Calculated properties

tetragonal MgLaCu (P4/nmm, no. 129); MS0; unit-cell volume 139.9 Å³; number of formula units Z 2; volume per atom 23.31 Å³
monoclinic PbMn4O9 (C2/m, no. 12); r2SCAN+U+rVV10; unit-cell volume 739.2 Å³; number of atoms in the cell 56
monoclinic CdAlGaSe2Te2 (C2, no. 5); r²SCAN; unit-cell volume (Z = 2) 413.9 Å³
NaCl-type barium selenide; PBE; unit-cell volume 295.0 Å³; number of formula units Z 4
trigonal Ba2LaS3 (P-3m1, no. 164); PET-OMat-S (machine-learned potential); unit-cell volume 181.4 Å³; number of atoms in the cell 6
trigonal Ti3CN2 (P-3m1, no. 164); GFN1-xTB (tight binding); unit-cell volume (Z = 1) 56.48 Å³
rhombohedral PbZnS2 (R-3m, no. 166); SevenNet-l3i5 (machine-learned potential); unit-cell volume (hexagonal axes, 12 atoms) 256.7 Å³; volume per atom 21.40 Å³
Mo3Mn (Fm-3m); r²SCAN; unit-cell volume (Z = 4) 240.5 Å³
rhombohedral Sc2AlSe (R3m, no. 160); MS1; unit-cell volume (hexagonal axes) 259.5 Å³; number of formula units Z 3
SnGe (F-43m); PBEsol; unit-cell volume (8 atoms) 228.0 Å³
orthorhombic Lu2Au (Pnma, no. 62); r²SCAN; unit-cell volume 290.3 Å³; number of formula units Z 4; volume per atom 24.19 Å³
rhombohedral Y2Ta2Rh3 (R-3m, no. 166); r²SCAN; unit-cell volume (hexagonal axes, Z = 3) 440.7 Å³